DFT results

r2SCAN run on Ni4PdCu in C2/m finished: elastic constant C44 = 114 GPa, elastic constant C55 = 69.4 GPa, elastic constant C66 = 104 GPa, elastic constant C15 = 24.3 GPa, elastic constant C25 = 1.0 GPa, elastic constant C35 = -30.5 GPa
r2SCAN run on FeCo2Ir6 in P-31m, trigonal (remark: not the ground state) finished: volume per atom = 13.4 Å³/atom